AgCuCdSiTe4 in I-4 was studied in r²SCAN+rVV10, where its mean onsite force constant of the silver atoms equals 59 N/m, its mean onsite force constant of the copper atoms equals 71 N/m, its mean onsite force constant of the cadmium atoms equals 68 N/m, its mean onsite force constant of the silicon atoms equals 169 N/m and its mean onsite force constant of the tellurium atoms equals 124 N/m.
BaCdAu2Ga in I-4m2 was studied in AM05, where its cell volume per atom equals 23.8 Å³ per atom.